Mg4CoPd2Ag (space group R-3m) by WC (remark: not the ground state) → net magnetic moment 0.10 μB/atom
CaPb4Se5 (space group I4/mmm) by r2SCAN+rVV10 → net magnetic moment 0.00 μB/atom